Computed values

Task: estimate the AMSET in r2SCAN with spin-orbit coupling result for Cs2Pd3PtSe6 (R-3m, #166) (temperature: 300, carriers: electrons, doping: 19).
Answer: μn at room temperature from AMSET 29 cm² V⁻¹ s⁻¹, n-type Seebeck coefficient S (10¹⁹ cm⁻³, 300 K, AMSET) -447 μV K⁻¹ and n-type PF_max at room temperature calculated with AMSET 66.1 μW/(cm K²)

Task: estimate the AMSET in r2SCAN with spin-orbit coupling result for SrCa4O5 (I4/m, #87) (temperature: 300, carriers: electrons, doping: 19).
Answer: μn at room temperature from AMSET 50 cm² V⁻¹ s⁻¹, n-type Seebeck coefficient S (10¹⁹ cm⁻³, 300 K, AMSET) -276 μV K⁻¹ and n-type PF_max at room temperature calculated with AMSET 19.7 μW/(cm K²)